## C6H8FNTe2 [P41]
rVV10 results
unit-cell volume: 826.9 Å³
number of formula units Z: 4

## ordered Sn0.5Si0.5O2 [F222, no. 22]
PBE+D3(BJ) results
unit-cell volume (48 atoms): 822.8 Å³

## MnCo4Ge6 [I-42m]
DFT (PBEsol) results
unit-cell volume (22 atoms): 311.7 Å³

## Mg2V2IBr7 [Cm, no. 8]
rVV10 results
remark: not the ground state
unit-cell volume: 656.2 Å³
number of formula units Z: 2
volume per atom: 27.34 Å³

## Ba3BiN [Pm-3m]
r²SCAN+rVV10 results
unit-cell volume (Z = 1): 167.5 Å³

## MgHgSeTe [P3m1, no. 156]
DFT (PBE) results
unit-cell volume: 127.7 Å³
number of formula units Z: 1

## Zn2GeSiN4 [P21, no. 4]
DFT (r2SCAN) results
unit-cell volume: 172.6 Å³
number of formula units Z: 2

## ordered Ba1.5Sr0.5MgS3 [Cm, no. 8]
PET-OMat-S (machine-learned potential) results
unit-cell volume: 671.1 Å³
number of atoms in the cell: 24

## Ba2Ag2Te3 [C2/m, no. 12]
DFT (r2SCAN) results
unit-cell volume (Z = 4): 949.2 Å³

## LaIrPtSi2 [P4/nmm, no. 129]
DFT (r2SCAN) results
unit-cell volume: 178.7 Å³
number of atoms in the cell: 10

## LaAg2Au2In [Imm2]
DFT (r2SCAN) results
unit-cell volume: 254.0 Å³
number of atoms in the cell: 12
volume per atom: 21.16 Å³

## arsenic pentoxide (As2O5) [I213, no. 199]
r²SCAN+U results
unit-cell volume (Z = 4): 602.8 Å³
volume per atom: 21.53 Å³

## NaPtFeO3 [Fddd, no. 70]
PBE+U results
unit-cell volume: 1137 Å³
number of atoms in the cell: 96
volume per atom: 11.84 Å³

## Be4CuCd [F-43m, no. 216]
DFT (PBE) results
unit-cell volume: 252.6 Å³
number of formula units Z: 4

## AlPO4 [P-1]
DFT (r2SCAN) results
unit-cell volume: 735.5 Å³
number of formula units Z: 6

## InCdBiBr6 [P312, no. 149]
DFT (r2SCAN) results
unit-cell volume: 327.3 Å³
number of formula units Z: 1
volume per atom: 36.37 Å³